Calculated properties

Compound & Space group & Functional & Result \\
\hline
BaIrAl₄ & Pmma & r2SCAN & ρλ product along the least favorable axis 28.2 ×10⁻¹⁶ Ω m² \\
BaCuAl₂ & R3̄m & r2SCAN & ρλ product along the least favorable axis 26.5 ×10⁻¹⁶ Ω m²; degree of spin polarization of the current -8 % \\